DFT-r2SCAN run on Sc2Fe3Ga4 (#69) finished: unsigned quadrupole coupling constant (QCC) of Ga = 31.3 MHz, highest nuclear quadrupole resonance frequency of gallium = 16.6 MHz
r²SCAN+U run on InVF6 (#225) finished: unsigned quadrupole coupling constant (QCC) of V = 10.3 MHz, highest nuclear quadrupole resonance frequency of vanadium = 2.20 MHz, Vzz at the F nucleus = 12.9 ×10²¹ V/m², EFG asymmetry parameter η at the F site = 0.15